AgP3O8 (C2/m) | r2SCAN | mean electron mass 0.56 electron masses
Y[B(OH)$_4$](SO$_4$)·2H$_2$O (P-1, no. 2) | r2SCAN+rVV10 | mean electron mass 0.60 electron masses
FeInNpO$_6$ (P4$_2$nm, no. 102) | r2SCAN+U | mean electron mass 2.70 electron masses
Li$_2$HgPdF$_8$ (Cmmm, no. 65) | r2SCAN | mean electron mass 14.00 electron masses
C$_4$H$_{10}$N$_4$Se$_2$ (P2$_1$/c, no. 14) | OFR2 | mean electron mass 1.04 electron masses
GdCuF$_6$ (R-3m, no. 166), constrained to the LaCuF$_6$ lattice | MS-PBEl (remark: doubtful) | mean electron mass 1.15 electron masses
Na$_3$BiSe$_4$ (I-42m, no. 121) | WC | mean electron mass 0.39 electron masses
Tl$_2$BiAuBr$_6$ (P1, no. 1) | r2SCAN+rVV10 | mean electron mass 0.86 electron masses
ordered In0.2Ga0.2Al0.6P (R3m) | r2SCAN | mean electron mass 0.36 electron masses
Ca$_7$H$_{12}$Cl$_2$ (P-6, no. 174) | r2SCAN | mean electron mass 3.90 electron masses
LiNbO3-type zinc tin trioxide | r2SCAN | mean electron mass 0.22 electron masses
NiO$_2$ (nickel(IV) oxide) (Fd-3m, no. 227) | r2SCAN+U+rVV10, without spin-orbit coupling, over all directions | mean electron mass 0.92 electron masses
Pb$_2$STe (R3m, no. 160) | PBEsol | mean electron mass 0.12 electron masses
Cu$_3$TaTe$_3$S (R3m, no. 160) | r2SCAN+rVV10 | mean electron mass 1.00 electron masses
CsCeVS$_4$ (P2$_1$/m, no. 11) | r2SCAN+rVV10 | mean electron mass 9.50 electron masses
NaGaMo$_2$O$_8$ (C2/c, no. 15) | r2SCAN | mean electron mass 2.60 electron masses
BaLa$_4$Cr$_4$TiO$_{15}$ (Cmmm, no. 65) | r2SCAN+U | mean electron mass 3.80 electron masses
ZnBeTe2 (P3m1) | r2SCAN+rVV10 | mean electron mass 0.39 electron masses
Cs$_3$K$_3$CdCl$_8$ (R-3m, no. 166) | r2SCAN+rVV10 | mean electron mass 0.55 electron masses
K$_4$Pt$_2$Te$_3$Se (Cm, no. 8), +1.6% biaxial strain parallel to (100) | AM05 (remark: doubtful) | mean electron mass 0.40 electron masses
C$_{17}$H$_{10}$F$_4$N$_2$ (P-1, no. 2) | r2SCAN+rVV10 | mean electron mass 9.60 electron masses
CsBeCl3 (Cmc21) | PBEsol | mean electron mass 0.43 electron masses
Sc$_2$In$_2$Se$_5$S (Cm, no. 8) | HSE06+D3(BJ) | mean electron mass 0.21 electron masses
Pb$_4$Cd$_2$O$_4$BrCl$_3$ (P1, no. 1), +0.75% biaxial strain parallel to (010) | r2SCAN+rVV10 | mean electron mass 0.48 electron masses